DFT results

BaFe2Mn2O8 (barium iron manganese oxide) (No. 148); PBE+U; magnetic moment 0.00 μB/formula unit
Ti5GeSb2 (No. 140); r2SCAN; magnetic moment 0.00 μB/formula unit
FeGe8As7Te20 (No. 8); r²SCAN+rVV10; magnetic moment 1.00 μB/formula unit
K6Si2O7 (No. 14); r2SCAN; magnetic moment 0.00 μB/formula unit
ZnMnF4 (zinc manganese fluoride) (No. 14); r²SCAN+U; magnetic moment 0.00 μB/formula unit
2-MnP4; PBE0; magnetic moment 0.00 μB/formula unit
Mg2VBr6 (magnesium vanadium bromide) (No. 12); TASK (remark: other calculations of this phase find no net moment); magnetic moment 3.00 μB/formula unit
MgVBr6 (magnesium vanadium bromide) (No. 148); GAM (remark: another spin order may be lower); magnetic moment 1.00 μB/formula unit
ScTe (scandium telluride) (No. 129); r²SCAN+rVV10; magnetic moment 0.00 μB/formula unit
Mn3ReO6 (manganese rhenium oxide) (No. 14); r²SCAN+rVV10 (remark: not the ground state; doubtful: the run may have ended in a false, metastable or unconverged electronic or spin state); magnetic moment 10.12 μB/formula unit
TiOCl (No. 59); r²SCAN+U+rVV10; magnetic moment 0.00 μB/formula unit
HfZr2O6 (C2/m); r²SCANh; magnetic moment 0.00 μB/formula unit